Co1 Ni6 Rh1 (P4/mmm, tetragonal) by r2SCAN => partial DOS of Co 3d states at EF per eV and Co atom 1.01, partial DOS of Ni 3d states at EF per eV and Ni atom 0.90, partial DOS of Rh 4d states at EF per eV and Rh atom 0.85
Fe1 Pt2 Sn4 (R3̄m, rhombohedral) by r2SCAN => partial DOS of Fe 3d states at EF per eV and Fe atom 1.07, partial DOS of Pt 5d states at EF per eV and Pt atom 0.17, partial DOS of Sn 5s states at EF per eV and Sn atom 0.063, partial DOS of Sn 5p states at EF per eV and Sn atom 0.24
Ir2 Rh1 Sc3 (P4/mmm, tetragonal) by r2SCAN => partial DOS of Sc 3d states at EF per eV and Sc atom 0.12, partial DOS of Rh 4d states at EF per eV and Rh atom 0.21, partial DOS of Ir 5d states at EF per eV and Ir atom 0.23
La3Co3In (Cmcm) by r2SCAN => partial DOS of La 5d states at EF per eV and La atom 0.55, partial DOS of La 4f states at EF per eV and La atom 0.075, partial DOS of Co 3d states at EF per eV and Co atom 0.70, partial DOS of In 5s states at EF per eV and In atom 0.032, partial DOS of In 5p states at EF per eV and In atom 0.56
Ca1 Cu1 Ge2 Zn1 (I4̄m2, tetragonal) by r2SCAN => partial DOS of Ca 3d states at EF per eV and Ca atom 0.16, partial DOS of Cu 3d states at EF per eV and Cu atom 0.094, partial DOS of Zn 3d states at EF per eV and Zn atom 0.011, partial DOS of Ge 4s states at EF per eV and Ge atom 0.019, partial DOS of Ge 4p states at EF per eV and Ge atom 0.28
Pd2 Rh1 Te6 (C2/m, monoclinic) by r2SCAN+rVV10 => partial DOS of Pd 4d states at EF per eV and Pd atom 0.37, partial DOS of Rh 4d states at EF per eV and Rh atom 0.38, partial DOS of Te 5s states at EF per eV and Te atom 0.042, partial DOS of Te 5p states at EF per eV and Te atom 0.35
Ru4 Ta3 Zn1 (Pmmm, orthorhombic) by r2SCAN => partial DOS of Ta 5d states at EF per eV and Ta atom 0.41, partial DOS of Ru 4d states at EF per eV and Ru atom 0.36, partial DOS of Zn 3d states at EF per eV and Zn atom 0.006
Ge4 Rh6 Y1 (P6̄m2, hexagonal) by r2SCAN => partial DOS of Y 4d states at EF per eV and Y atom 0.33, partial DOS of Rh 4d states at EF per eV and Rh atom 0.43, partial DOS of Ge 4s states at EF per eV and Ge atom 0.047, partial DOS of Ge 4p states at EF per eV and Ge atom 0.14